DFT results

We ran HSE06+BSE on monoclinic SiH4 (silane) [C2/c] (under an applied pressure of 2 GPa) and found that its ground-state direct-exciton binding energy is 1.015 eV, its energy of the lowest optically active exciton is 6.311 eV, its strong-absorption onset (α = 10 μm⁻¹) is 6.136 eV, its R at 589 nm is 9.317 % and its real part of the complex refractive index at 589 nm is 1.879.
We ran HSE06+BSE on SrTiSi2O7 [Cmcm] and found that its ground-state direct-exciton binding energy is 2.466 eV, its energy of the lowest optically active exciton is 4.738 eV and its refractive index at λ = 589 nm from the Bethe–Salpeter equation is 1.797.